DFT results

According to r²SCAN, Sc on Hf's site next to Ta on Hf's site in HfO2 [Pca21] has a metastable (-2/-3) thermodynamic transition level above the valence band edge of 4.63 eV.

According to HSE, the N_O-F_O associate in anatase (titanium dioxide) has a metastable (+5/+4) thermodynamic transition level above the valence band edge of 2.48 eV, a metastable (+5/+4) thermodynamic transition level below the conduction band edge of 1.17 eV, a metastable (+4/+3) thermodynamic transition level above the valence band edge of 1.77 eV, a metastable (+4/+3) thermodynamic transition level below the conduction band edge of 1.87 eV, a metastable (+3/+2) thermodynamic transition level above the valence band edge of 2.53 eV and a metastable (+3/+2) thermodynamic transition level below the conduction band edge of 1.12 eV.